Simulation summary

cubic N4 Sc1 Zr3 in Pm-3m, #221
functional: the RPA on the rivals' mixture (on r2SCAN's orbitals)
energy above the rivals' mixture by the RPA: 13 meV per atom